First-principles data

rhombohedral La3 S8 Y5 in R-3m
functional: r²SCAN
La 5d PDOS per atom integrated over occupied states: 2.2
La 4f PDOS per atom integrated over occupied states: 0.2
occupied La 4f band center relative to the Fermi level: -2.46 eV
Y 4d PDOS per atom integrated over occupied states: 2.1
S 3p PDOS per atom integrated over occupied states: 4.6
occupied S 3p band center relative to the Fermi level: -5.20 eV

In6WO12 in R-3, Sn on In's site, in the growth that favours it most
functional: r2SCAN with HSE06 band edges
remark: further charges may be stable
formation energy in the +1 charge state with the Fermi level at the valence band maximum: -2.92 eV
formation energy in the 0 charge state with the Fermi level at the valence band maximum: 0.54 eV
formation energy in the -1 charge state with the Fermi level at the valence band maximum: 5.05 eV

K3Pr2AcSe6 in C2/m
functional: r2SCAN+rVV10
average volume per atom: 32 Å^3/atom

rhombohedral Al1 B2 Fe1 O6 in R-3
functional: r²SCAN
remark: not the ground state
average volume per atom: 8 Å^3/atom

Ti2S3 in P-31c, neutral Ti interstitial, 40-atom cell, Ti-rich
functional: HSE06
remark: doubtful: it includes the strain energy of another functional's geometry
formation enthalpy: -0.9 eV

tetragonal Cd1 Ge2 P4 Zn1 in I-4, antimony on the germanium site, crystallographic site 2d, (x, y, z) = (0, 0.5, 0.75)
functional: HSE06
(+/0) thermodynamic transition level above the valence band edge: 1.54 eV
(+/0) thermodynamic transition level below the conduction band edge: 0.30 eV
(0/−) thermodynamic transition level above the valence band edge: 1.79 eV
(0/−) thermodynamic transition level below the conduction band edge: 0.05 eV

CaNb2O4 in Pbcm
functional: r²SCAN
upper limit of the phonon spectrum: 716 1/cm
frequency of the highest longitudinal optical (LO) mode at the Γ point: 716 1/cm
DOS-weighted average phonon frequency ω_av: 382 1/cm
Debye temperature from the first moment of the phonon density of states: 732 K
largest phonon DOS gap: 26 1/cm
ZPVE: 71.0 meV per atom

C8H5NO2 in P-1
functional: r2SCAN+rVV10
principal component of the electric field gradient at the nitrogen site: -7.89 ×10²¹ V/m²
EFG asymmetry parameter η at the N site: 0.13
magnitude of C_Q(N): 3.90 MHz
position of the highest-frequency peak in the nitrogen NQR spectrum: 3.05 MHz